DFT results

Formula & Symmetry & Functional & Result \\
\hline
In$_{2}$PbBr$_{2}$I$_{2}$ & C2/m & PBEsol & cell volume 514.0 Å³; number of atoms in the cell 14; volume per atom 36.71 Å³ \\
Ba$_{2}$CoZnO$_{2}$S$_{2}$ & P3m1 & CHGNet 0.3.0 (machine-learned potential) & unit cell volume (8 atoms) 174.7 Å³ \\
MgHf$_{2}$S$_{4}$ & C2/m & PBEsol & unit cell volume (Z = 2) 268.0 Å³; volume per atom 19.14 Å³ \\
HfPSe & Immm & HISS & conventional cell volume 224.6 Å³; number of formula units Z 4; volume per atom 18.72 Å³ \\
Ta$_{5}$Ru & P4/mmm & PBEsol & conventional cell volume 101.1 Å³; number of atoms in the cell 6; volume per atom 16.85 Å³ \\
NaZr$_{2}$AsTe$_{2}$ & P-3m1 & r²SCAN & volume of the conventional unit cell 151.4 Å³; number of atoms in the cell 6 \\
Zr$_{3}$Tl$_{2}$B$_{4}$ & R-3m & r²SCAN & unit-cell volume (hexagonal axes, 27 atoms) 436.3 Å³; volume per atom 16.16 Å³ \\
Ti$_{3}$O & R-3c & r²SCAN & conventional cell volume (hexagonal axes) 326.0 Å³; number of formula units Z 6 \\